crystal & space group & system & theory & wave-like tunneling fraction of κ$_{L}$ at 300 K from the Boltzmann transport equation with a machine learning potential [%] & proportion of heat-carrying phonon scattering due to 4-phonon interactions at 300 K (Peierls-Boltzmann equation, machine-learning force field) [%] & thermal-conductivity-weighted median phonon mean free path at 300 K from the BTE with a machine-learning interatomic potential [nm] & a-axis lattice thermal conductivity at 300 K (BTE, machine-learned potential) [W/m-K] & lattice thermal conductivity along the b axis at 300 K from the Boltzmann transport equation with a machine-learning potential [W/m-K] & lattice contribution to the c-axis thermal conductivity at 300 K from Boltzmann transport theory with a machine learning potential (MLP) [W/m-K] \\
\hline
Sr$_{7}$Sn(BO$_{3}$)$_{6}$ & R$\bar{3}$ & temperature: 300 & Boltzmann equation in PET-MAD, on a structure that the potential relaxed and DFT didn't & 36.01 & 12.2 & 11.1 & 1.16 & 1.16 & 1.36 \\
MgNiPd$_{2}$O$_{6}$ & Cmmm & temperature: 300 & Boltzmann equation in PET-MAD, on a structure that the potential relaxed and DFT didn't & 1.81 & 10.5 & 96.0 & 15.70 & 13.62 & 25.00 \\